Calculated properties

At the r2SCAN meta-GGA level, Zr3TiZn8 (R3m) shows a magnetisation of 0.28 T and a spin polarisation at Fermi level of 17 %. At the r2SCAN+rVV10 level, monoclinic Au2SbSe3 (C2/c) shows a net magnetic moment of 0.00 μB/atom.